formula, symmetry, method, nearest neighbours (As–O) [Å], nearest neighbours (As–F) [Å], nearest neighbours (Ce–O) [Å]
CeAs2O6F2, "P-3m1, trigonal", r2SCAN+rVV10, 1.66, 1.71, 2.23